Calculated properties

Within r²SCAN+U with independent particles and r²SCAN+U's gap, MgV2O5 (space group Cmcm) is found to have an electronic permittivity by independent particles of 4.15, an absorption coefficient at 589 nm of 0.00 per μm and a limiting solar efficiency of a film 30 nm thick of 2.1 %.